Calculated properties

We ran DFT (PBE) on Mg<sub>2</sub>MoO<sub>4</sub>Br<sub>2</sub> in P4<sub>2</sub>/mmc and found that its unit cell volume is 762.1 Å³ and its number of atoms in the cell is 18. We ran DFT (PBEsol) on Si in Ia-3 and found that its unit cell volume (16 atoms) is 287.8 Å³. We ran r2SCAN meta-GGA on Sr<sub>2</sub>Ni<sub>3</sub>ZnGe<sub>4</sub> in P-4m2 and found that its unit cell volume (Z = 1) is 177.7 Å³. We ran r2SCAN meta-GGA on AlInPSb in Pm and found that its unit cell volume (8 atoms) is 217.3 Å³. When Pd<sub>2</sub>Al<sub>3</sub> in I4/mmm is calculated with r2SCAN meta-GGA, the unit cell volume (Z = 2) is 145.4 Å³. When Ga<sub>2</sub>InP<sub>2</sub>As in Pmm2 is calculated with DFT (PBEsol), the unit cell volume (12 atoms) is 271.6 Å³. When Ni5AsSe2 in Fmmm is calculated with rev-vdW-DF2, the unit cell volume is 466.4 Å³ and the number of atoms in the cell is 32. When HoMnPS in P3m1 is calculated with r2SCAN+rVV10, the unit cell volume is 86.28 Å³ and the number of formula units Z is 1.